{"compound": "Zn2Mg2Se3Te", "space_group": "Cm, No. 8", "method": "DFT-r2SCAN", "volume of the conventional unit cell [Å³]": 417.2, "number of formula units Z": 2, "volume per atom [Å³]": 26.08}
{"compound": "SnCdCu2S2Se2", "space_group": "Fmm2, No. 42", "method": "DFT-HSE06", "volume of the conventional unit cell (Z = 4) [Å³]": 739.6}
{"compound": "BaSeS", "space_group": "P-1, No. 2", "method": "r²SCAN+rVV10", "volume of the conventional unit cell [Å³]": 186.4, "number of formula units Z": 2, "volume per atom [Å³]": 31.07}
{"compound": "ZrCaGeO5", "space_group": "C2/c, No. 15", "method": "HSE06+D3", "volume of the conventional unit cell [Å³]": 417.6, "number of atoms in the cell": 32}
{"compound": "CuPo", "space_group": "F-43m, No. 216", "method": "DFT-r2SCAN", "volume of the conventional unit cell (8 atoms) [Å³]": 220.7}
{"compound": "AgTiGe", "space_group": "I4/mmm, No. 139", "method": "DFT-PBEsol", "volume of the conventional unit cell (Z = 4) [Å³]": 195.9}
{"compound": "Ti2Se5S", "space_group": "Pm, No. 6", "method": "HSE06+D3", "volume of the conventional unit cell [Å³]": 168.3, "number of atoms in the cell": 8}
{"compound": "ZrMgLi2F8", "space_group": "I-4, No. 82", "method": "DFT (LDA)", "volume of the conventional unit cell [Å³]": 236.6, "number of atoms in the cell": 24}
{"compound": "InIr2Zr", "space_group": "I4/mmm, No. 139", "method": "DFT-HSE06", "volume of the conventional unit cell (8 atoms) [Å³]": 135.4, "volume per atom [Å³]": 16.92}
{"compound": "InScN2", "space_group": "Pmmm, No. 47", "method": "DFT-PBEsol", "volume of the conventional unit cell [Å³]": 142.7, "number of formula units Z": 3}
{"compound": "Au3K2", "space_group": "Immm, No. 71", "method": "PET-OMAD-S (machine-learned potential)", "volume of the conventional unit cell (Z = 2) [Å³]": 263.2, "volume per atom [Å³]": 26.32}
{"compound": "PdCu2Ba2O5", "space_group": "Cmmm, No. 65", "method": "DFT-r2SCAN", "volume of the conventional unit cell [Å³]": 311.2, "number of atoms in the cell": 20, "volume per atom [Å³]": 15.56}
{"compound": "scheelite hafnium germanate", "method": "DFT-PBEsol", "volume of the conventional unit cell (24 atoms) [Å³]": 244.7, "volume per atom [Å³]": 10.20}
{"compound": "Bi2LiK2Cs3", "space_group": "R-3m, No. 166", "method": "TPSS", "volume of the conventional unit cell (hexagonal axes) [Å³]": 1085, "number of atoms in the cell": 24, "volume per atom [Å³]": 45.19}
{"compound": "In2MgSeSTe2", "space_group": "Pc, No. 7", "method": "DFT-HSE06", "volume of the conventional unit cell [Å³]": 445.9, "number of formula units Z": 2}
{"compound": "ScGa5InSb7", "space_group": "R3m, No. 160", "method": "DFT-HSE06", "volume of the conventional unit cell (hexagonal axes, Z = 3) [Å³]": 1292}